Computed values

At the r2SCAN level, EuH2B2O3 [P321] shows a cell volume V (Z = 1) of 70.40 Å³ and a volume per atom of 8.800 Å³. At the rigid-ion Morse (force field) level, BaSrTi2O6 [Pmm2] (remark: doubtful) shows a cell volume V of 124.5 Å³, a number of atoms in the cell of 10 and a volume per atom of 12.45 Å³. According to LDA, Ti3NbRu [R3m] has a cell volume V (hexagonal axes) of 226.8 Å³, a number of atoms in the cell of 15 and a volume per atom of 15.12 Å³. According to MS2, rock-salt indium(III) antimonide [Fm-3m] has a cell volume V of 218.2 Å³, a number of formula units Z of 4 and a volume per atom of 27.27 Å³.